DFT results

Crystal & Symmetry & Theory & Magnetic moment per atom [Bohr magnetons per atom] \\
\hline
YZn & Cmcm, orthorhombic & DFT-r2SCAN & 0.18 \\
Ge$_2$NiRuY & I$\bar{4}$m2, tetragonal & DFT-r2SCAN & 0.00 \\
3R-AgGaO$_2$ & - & r2SCAN+rVV10 & 0.00 \\
AuRh & Fddd, orthorhombic & OFR2 & 0.46 \\
AgCuF$_8$Tl$_2$ & P$\bar{1}$, triclinic & r2SCAN+U & 0.00 \\
Cr2Se3 & P-31c & vdW-DF2 & 1.20 \\
Cs3TlPb2(CO3)2AtF3 & P-6m2 & DFT-r2SCAN & 0.00 \\
MgTi3Fe4 & R-3m & DFT (LDA) & 0.18 \\
La$_2$MgNV & P4/mmm, tetragonal & DFT-r2SCAN & 0.00 \\
Bi$_2$O$_5$S & P$\bar{1}$, triclinic & r2SCAN+rVV10 & 0.00 \\
As$_{14}$CdCs$_4$ & C2, monoclinic & r2SCAN+rVV10 & 0.00 \\
BeN$_2$Sn & I$\bar{4}$2d, tetragonal & DFT-r2SCAN & 0.00 \\
Li2HgAlF8 & Cmmm & DFT-r2SCAN & 0.00 \\
hexagonal delafossite CuO$_2$Sc & - & DFT-HSE06 & 0.00 \\
Pt2ZnAl & I4/mmm & DFT-r2SCAN & 0.00 \\
Ca$_2$CoIrO$_6$ & P2$_1$/c, monoclinic & r2SCAN+U & 0.00 \\